Computed values

crystal; space group; method; E_form [eV/atom]
lead platinum telluride (PbPt₂Te₃); P3m1; PBE; -0.33